First-principles data

At the r²SCAN+rVV10 level, CaYAgS3 (C2/m) shows a volume per atom of 21.8 Å³ per atom.
At the HSEsol level, a 2D sheet of chromium chloride CrCl$_{3}$ shows a maximum atom-resolved spin moment of 2.945 μ_B.